{"formula": "antiperovskite Co3InN", "xc": "DFT (LDA)", "unit cell volume [Å³]": 52.86, "number of atoms in the cell": 5}
{"formula": "HgSn2Se2Te", "sg": "P3m1", "xc": "rev-vdW-DF2", "volume of the unit cell [Å³]": 171.7, "number of atoms in the cell": 6}
{"formula": "LaH2Cl", "sg": "No. 12", "xc": "PET-MAD-S 1.6+D3(BJ) (machine-learned potential)", "cell volume [Å³]": 276.1, "number of atoms in the cell": 16}
{"formula": "BaNi2As2", "sg": "No. 164", "xc": "PET-OMat-S (machine-learned potential)", "conventional cell volume (5 atoms) [Å³]": 105.6}
{"formula": "Cs4AsH", "sg": "No. 15", "xc": "DFT-HSE06", "volume of the unit cell [Å³]": 1122, "number of formula units Z": 4, "volume per atom [Å³]": 46.75}
{"formula": "CdZnSn2O6", "sg": "No. 146", "xc": "SevenNet-0 (machine-learned potential)", "cell volume V (hexagonal axes) [Å³]": 381.7, "number of formula units Z": 3, "volume per atom [Å³]": 12.72}
{"formula": "cubic HfO2", "sg": "Fm-3m", "xc": "SCAN", "unit cell volume [Å³]": 126.2, "number of atoms in the cell": 12}
{"formula": "Cs2TeBr3Cl3", "sg": "No. 42", "xc": "DFT-PBEsol", "unit cell volume [Å³]": 1216, "number of formula units Z": 4}
{"formula": "rock-salt ScN", "sg": "No. 225", "xc": "DFT (LDA)", "unit-cell volume (8 atoms) [Å³]": 87.00, "volume per atom [Å³]": 10.87}
{"formula": "FrCsAgInCl6", "sg": "No. 216", "xc": "PET-MAD-S 1.6 (machine-learned potential)", "unit cell volume (40 atoms) [Å³]": 1165}
{"formula": "Al4HfZrC5", "sg": "No. 160", "xc": "DFT (LDA)", "cell volume (hexagonal axes) [Å³]": 382.5, "number of formula units Z": 3, "volume per atom [Å³]": 11.59}
{"formula": "HfZr2SeSTe4", "sg": "Cm", "xc": "rev-vdW-DF2", "cell volume V [Å³]": 507.0, "number of atoms in the cell": 18, "volume per atom [Å³]": 28.17}
{"formula": "Ta3NbC4", "sg": "No. 69", "xc": "DFT-PBEsol", "volume of the conventional unit cell [Å³]": 350.6, "number of formula units Z": 4}
{"formula": "Ag4PdCu3", "sg": "No. 12", "xc": "EAM (force field)", "unit cell volume (16 atoms) [Å³]": 241.9}
{"formula": "Mn2Rh2BiSb", "sg": "No. 115", "xc": "DFT-HSE06", "conventional cell volume [Å³]": 119.2, "number of formula units Z": 1, "volume per atom [Å³]": 19.87}
{"formula": "h-BN", "sg": "No. 194", "xc": "DFT (LDA)", "volume of the unit cell (Z = 2) [Å³]": 35.01}